{"formula": "C12H18N4NiO3", "sg": "P-1", "xc": "r²SCAN+rVV10", "effective mass of electrons at an angle of 20° to [011] [m₀]": 1.9, "electron m* at 6° relative to the a axis [m₀]": 5.0}